First-principles data

With r²SCAN, we obtain for Co3FeN4 (space group I-42m) an ε′(633 nm) of -12 and an imaginary part of the dielectric function at 633 nm of 26.